DFT results

Task: estimate the DFT-PBEsol result for Sc₄AlGaN₆ (P4/nmm, no. 129).
Answer: cell volume V 253.2 Å³, number of atoms in the cell 24 and volume per atom 10.55 Å³

Q: What does DFT-r2SCAN give for ScZnAl (Immm, no. 71)?
A: The cell volume V (12 atoms) is 212.6 Å³ and the volume per atom is 17.72 Å³.

Q: What does DFT-PBEsol give for Zr8Au (I4/mmm)?
A: The cell volume V is 384.7 Å³ and the number of formula units Z is 2.

Q: What does HSE06+D3 give for PbCdI₄ (C2/m, no. 12)?
A: The cell volume V (Z = 2) is 490.3 Å³.

Q: What does PET-MAD-S 1.6+D3(BJ) (machine-learned potential) give for CsInZnF₆ (P312, no. 149)?
A: The cell volume V is 169.7 Å³, the number of formula units Z is 1 and the volume per atom is 18.85 Å³.

Task: estimate the DFT-PBE result for WN2 (P-3m1).
Answer: cell volume V 45.33 Å³ and number of formula units Z 1

Task: estimate the vdW-DF3-opt1 result for Ag₂CuAl₂ (I4/mmm, no. 139).
Answer: cell volume V (10 atoms) 153.8 Å³

Task: estimate the PET-OMAD-S (machine-learned potential) result for Mg₅Zn (Amm2, no. 38).
Answer: cell volume V (12 atoms) 247.8 Å³

Q: What does DFT-PBE give for Ca₃LuGeSi₅ (Amm2, no. 38)?
A: The cell volume V is 420.8 Å³ and the number of formula units Z is 2.

Task: estimate the MACE-MPA-0 (machine-learned potential) result for niccolite (NiAs).
Answer: cell volume V (4 atoms) 58.48 Å³ and volume per atom 14.62 Å³

Q: What does DFT-r2SCAN give for LuRh₃B (Pm3̄m, no. 221)?
A: The cell volume V is 71.37 Å³, the number of formula units Z is 1 and the volume per atom is 14.27 Å³.

Q: What does DFT-r2SCAN give for Sc₂GeS (R3̄m, no. 166)?
A: The cell volume V (hexagonal axes) is 233.7 Å³, the number of formula units Z is 3 and the volume per atom is 19.48 Å³.

Q: What does RPBE give for Dy4GaSbS9 (Aea2)?
A: The cell volume V is 2778 Å³ and the number of atoms in the cell is 120.

Task: estimate the DFT-r2SCAN result for Tl₃PbSe₄ (Pm3̄m, no. 221).
Answer: cell volume V (8 atoms) 223.2 Å³

Task: estimate the DFT-r2SCAN result for CePt₂Si₂ (P4/nmm, no. 129).
Answer: cell volume V 178.3 Å³ and number of atoms in the cell 10

Task: estimate the PET-OMAD-S+D3(BJ) (machine-learned potential) result for BiSbSe₂Te (R3m, no. 160).
Answer: cell volume V (hexagonal axes) 406.7 Å³, number of formula units Z 3 and volume per atom 27.11 Å³